Within r2SCAN, Ca₈In₂SiN₄ (Ibam) is found to have an energy above hull of 0.0 meV/atom, a cohesive energy of 4.03 eV/atom and a density of 3.11 g/cm³. C18H10Cl2N2O4 (P21/c) was studied in r2SCAN+rVV10, where its energy above hull equals 317 meV/atom, its cohesive energy equals 5.34 eV/atom and its density equals 1.78 g/cm³. Within r2SCAN+rVV10, Cs₃Tl₃SrI₈ (cesium thallium strontium iodide) (R3̄m) is found to have an energy above hull of 47 meV/atom, a cohesive energy of 2.89 eV/atom, a density of 4.58 g/cm³ and a formation energy with spin-orbit coupling of -1.315 eV/atom. Within r2SCAN, La₂N₂Te (C2/c) is found to have an energy above hull of 32 meV/atom, a cohesive energy of 5.48 eV/atom, a density of 6.53 g/cm³ and a formation energy with spin-orbit coupling of -1.532 eV/atom. Na₂BSO₄F₃ (P1̄) was studied in r2SCAN, where its energy above hull equals 0.0 meV/atom, its cohesive energy equals 4.73 eV/atom and its density equals 2.69 g/cm³. Within r2SCAN+rVV10, C₁₄H₁₄AgN₅O₂ (P2/c) is found to have an energy above hull of 332 meV/atom, a cohesive energy of 4.82 eV/atom and a density of 1.86 g/cm³. wurtzite LiCl was studied in r2SCAN, where its energy above hull equals 0.0 meV/atom, its cohesive energy equals 3.51 eV/atom and its density equals 1.72 g/cm³. In the lab, LiCl (Fm-3m) shows a cohesive energy of 165.2 kcal/mol and a density of 2.05 g/cm³ (initial density of shock specimen). Within r2SCAN+rVV10, Cs₂PaS₃ (cesium protactinium sulfide) (Cmcm) is found to have an energy above hull of 62 meV/atom, a cohesive energy of 4.63 eV/atom, a density of 4.44 g/cm³ and a formation energy with spin-orbit coupling of -1.687 eV/atom. Within r2SCAN+rVV10, C₉H₁₃CuIN₉S₃ (P1̄) is found to have an energy above hull of 229 meV/atom, a cohesive energy of 4.40 eV/atom, a density of 2.13 g/cm³ and a formation energy with spin-orbit coupling of -0.015 eV/atom. Within r2SCAN+U, NiP₃O₉ (P2₁2₁2₁) is found to have an energy above hull of 68 meV/atom and a density of 3.38 g/cm³. Within r2SCAN, BaAg₂AlF₈ (barium silver aluminum fluoride) (P1̄) is found to have an energy above hull of 70 meV/atom, a cohesive energy of 4.37 eV/atom and a density of 5.48 g/cm³. TlCd₂InCl₈ (thallium cadmium indium chloride) (C2/m) was studied in r2SCAN+rVV10, where its energy above hull equals 82 meV/atom, its cohesive energy equals 2.85 eV/atom, its density equals 4.19 g/cm³ and its formation energy with spin-orbit coupling equals -1.320 eV/atom.